Task: estimate the r²SCAN shifted to the HSE06 gap result for HoCrO4Br (C2/m) (remark: 4f levels left out).
Answer: theoretical onset energy in excess of the band gap E<sub>g</sub> 0.26 eV, threshold energy for direct absorption of 10 per micrometer 2.48 eV, coefficient of direct absorption for 589 nm light 0.94 per μm and ideal PCE at 0.5 μm absorber thickness (direct transitions only) 20.6 %

Task: estimate the r²SCAN+rVV10 result for monoclinic P2 Po1 Rb1 (P2<sub>1</sub>/m).
Answer: energy above the ground-state hull 7 meV per atom, cohesive energy 3.06 eV per atom, crystallographic density D<sub>x</sub> 4.76 g/cm^3 and heat of formation with spin-orbit effects included -0.449 eV per atom